crystal & space group & theory & electronic heat capacity coefficient γ [mJ/(mol K²)] & measured \\
\hline
Nb$_{4}$W$_{2}$CoCu & R$\bar{3}$m & PBEsol+DMFT & 38.104 & - \\
B27 FeB & - & PBEsol+DMFT & 20.04 & Sommerfeld coefficient = 10.33 mJ/(mol K²) \\